Computed values

With LDA, we obtain for alpha-MoB (at 6 GPa) a calculated energy band gap of 0.00 eV. When MoB (α, I41/amd) at ambient pressure is measured, the band gap is 0 eV (metallic, no gap).